Computed values

Task: estimate the DFT-r2SCAN result for η′-Sn<sub>5</sub>Cu<sub>6</sub> (20-1).
Answer: surface energy per unit area 0.87 J m-2